DFT results

EAM (force field) run on Co3NiAl4 in Im-3m finished: mean atomic volume = 11.3 Å^3/atom
r2SCAN run on YPt2Si2 in P4/nmm, tetragonal finished: density = 10.37 g/cm3, decomposition energy ΔEd (compound minus competing phases) = -70 meV/atom, cohesion energy = 6.13 eV atom⁻¹, electronic density of states at the Fermi level N(EF) = 0.44 per eV per atom
r2SCAN run on TeO3 in Pnma, orthorhombic finished: density = 6.18 g/cm3, decomposition energy ΔEd (compound minus competing phases) = 17 meV/atom, cohesion energy = 3.61 eV atom⁻¹; vs experiment: TeO3 (α): density 5.07 g/cm³
DD-r2SCANH run on Ca2TiO4 in Pbca, orthorhombic finished: Eg^dir − Eg (DD-r2SCANH) = 0.02 eV
PBEsol run on LaCo2B2 in I4/mmm, tetragonal, under uniaxial strain of +1% in the [001] direction finished: N(E) within ~0.2 eV of EF = 0.434 states/eV per atom, Drude ħω_p (rms average over x, y and z) = 3.904 eV, in-plane Drude plasma frequency = 3.621 eV, Drude plasma energy ħω_p along the c axis = 4.416 eV, ρ0λ averaged over transport directions = 13.64 10⁻¹⁶ Ω m², product of resistivity and electron mean free path in the ab plane = 15.48 10⁻¹⁶ Ω m²
r2SCAN+rVV10 run on CsCaBi in Pnma, orthorhombic finished: density = 5.17 g/cm3, decomposition energy ΔEd (compound minus competing phases) = 52 meV/atom, cohesion energy = 2.72 eV atom⁻¹
r2SCAN+rVV10 run on Ba2OSe in P4/nmm, tetragonal finished: calculated energy gap = 2.40 eV
HSEsol run on KSn2Cl5 in P21/c finished: total magnetic moment per atom = 0.00 Bohr magnetons per atom
r2SCAN run on Sr2RhTaO6 in I4/m, tetragonal finished: mean atomic volume = 12.5 Å^3/atom
PBEsol run on chalcopyrite MgGeP2 finished: frequency of the lowest Γ-point optical mode (negative values denote imaginary frequencies) = 98.64 cm-1, isotropic average of the lattice thermal conductivity tensor at room temperature = 16.15 W/m-K, phonon thermal conductivity perpendicular to the c-axis at room temperature = 15.71 W/m-K, c-axis phonon thermal conductivity κph at room temperature = 17.03 W/m-K, average lattice thermal conductivity of the isotopically pure crystal at room temperature = 16.78 W/m-K
PBEsol run on RbLiO in P4/nmm finished: K0 = 12 GPa
r2SCAN+U run on NaFe2F6 in P-31c finished: density = 3.53 g/cm3, decomposition energy ΔEd (compound minus competing phases) = 23 meV/atom